DFT results

At the HSE level, Ca2 Ga1 Ir1 O6 [P21/c, no. 14] shows a highest Ir on-site moment magnitude within atom-centered spheres of 0.88 μ_B and a highest O on-site moment magnitude within atom-centered spheres of 0.18 μ_B. According to HSE, Li2 O5 Si2 [Ccc2, no. 37] has a calculated minimum direct band gap of 7.24 eV and a calculated E_gap with SO coupling of 7.13 eV. At the r²SCAN shifted to the HSE06 gap level, ordered Cs0.8Rb0.2F [I4/m, no. 87] shows a direct optical absorption onset E_onset at 1 μm⁻¹ of 7.64 eV, a calculated offset of the absorption onset above the band gap of 0.38 eV, a direct optical absorption onset E_onset at 10 μm⁻¹ of 8.38 eV, an optical absorption coefficient for vertical transitions at a wavelength of 589 nm of 0.00 per μm and a theoretical maximum power conversion efficiency of a 0.5 μm thick solar cell from direct absorption of 0.0 %. At the HSE level, a random alloy of Ni0.5Cu0.5Nb2O6 [Pbcn] shows a calculated bandgap energy of 3.34 eV. At the SevenNet-l3i5+D3(BJ) (machine-learned potential) level, Al1 In3 O8 Zn2 [R-3m, no. 166] shows an arithmetic mean of the Voigt and Reuss shear moduli of 63.49 GPa, a Young's modulus E in the Hill approximation of 167.8 GPa, an elastic stiffness coefficient c11 of 247.2 GPa, an elastic stiffness coefficient c12 of 117.3 GPa, an elastic stiffness coefficient c13 of 105.2 GPa and an elastic stiffness coefficient c33 of 264.3 GPa. At the TASK level, Ce1 O3 Rb2 [C2/m, no. 12] shows an excess of the minimum direct energy gap over E_g (DFT, TASK functional) of 0.00 eV. At the GW (G0W0@r²SCAN) level, Hg1 Mg4 Se2 Te3 [R3m, no. 160] (uniaxially strained by +1.6% along [11-20]) shows a calculated minimum vertical band gap of 1.768 eV. At the r²SCAN level, Rb3YF6 [Fm-3m] shows a distance to the convex hull of 66 meV/atom, an energy of cohesion of 4.67 eV atom⁻¹ and a calculated density of 3.49 g/cc. According to r²SCAN+rVV10, Cs1 Nb1 O4 Tl2 [Pmn21, no. 31] has a V/N of 23.4 Å³/atom. At the r²SCAN level, Cu2 Hf1 In1 [Fm-3m, no. 225] shows an electron–phonon coupling constant λ of 0.30, a share of the total EPC constant due to the three lowest-frequency phonon branches of 52 %, a superconducting critical temperature T_c of 0.00 K, a superconducting Tc from anisotropic theory of 0.00 K, a phonon-enhanced Sommerfeld coefficient of 3.7 mJ/(K² mol of formula units) and an electronic density of states N(E_F) for both spin directions of 0.30 per eV per atom. At the G0W0@r²SCAN level, Ca6N3I2F [P-3m1] shows a calculated E_g,dir − E_g (G0W0, no excitonic effects) of 0.02 eV. According to r²SCAN, Ba3 O5 Ti1 [I4/mcm, no. 140] has an effective mass of electrons of 1.50 mₑ. According to GGA-PBEsol, Ag1 Cu1 Fr2 Se4 Ti1 [C222, no. 21] has an orientationally averaged effective hole mass (harmonic average) of 0.828 mₑ, an arithmetic mean of the Voigt and Reuss shear moduli of 17.36 GPa, a Young's modulus E in the Hill approximation of 43.39 GPa, a ν (Hill average) of 0.250 and a polycrystalline longitudinal sound velocity of 2.871 km/s. At the HSE level, substitutional Ni on the Zr site in 1T-ZrS2 [P-3m1, no. 164] (remark: further charges may be stable) shows a (1-/0) charge transition level above the VBM of 0.50 eV, a (1-/0) charge transition level below the CBM of 1.17 eV, a (2-/1-) charge transition level above the VBM of 0.81 eV and a (2-/1-) charge transition level below the CBM of 0.86 eV. According to DD-RSH-CAM, interstitial O in 4H-SiC (remark: further charges may be stable) has a (2-/0) charge transition level above the VBM of 2.66 eV and a (2-/0) charge transition level below the CBM of 0.70 eV. According to GGA-PBEsol, Co5Pt4 [I4/mmm] has an electronic mean free path λ at T = 300 K weighted by contribution to the current of 28 nm and a current polarization (j_maj − j_min)/(j_maj + j_min) of 89 %.